r²SCAN+U run on Ag2FeF5 (Immm) finished: √⟨u²⟩ per Cartesian component for Ag at 0 K = 0.048 Å, √⟨u²⟩ per Cartesian component for Fe at 0 K = 0.042 Å, √⟨u²⟩ per Cartesian component for F at 0 K = 0.071 Å
r²SCAN+U run on gamma-FeNaO2 finished: √⟨u²⟩ per Cartesian component for Na at 0 K = 0.069 Å, √⟨u²⟩ per Cartesian component for Fe at 0 K = 0.042 Å, √⟨u²⟩ per Cartesian component for O at 0 K = 0.062 Å
r²SCAN run on Li2WO4 (R-3) finished: √⟨u²⟩ per Cartesian component for Li at 0 K = 0.083 Å, √⟨u²⟩ per Cartesian component for W at 0 K = 0.034 Å, √⟨u²⟩ per Cartesian component for O at 0 K = 0.063 Å
r²SCAN run on SrMg2(PO4)2 (P-3) finished: √⟨u²⟩ per Cartesian component for Sr at 0 K = 0.045 Å, √⟨u²⟩ per Cartesian component for Mg at 0 K = 0.053 Å, √⟨u²⟩ per Cartesian component for P at 0 K = 0.043 Å, √⟨u²⟩ per Cartesian component for O at 0 K = 0.065 Å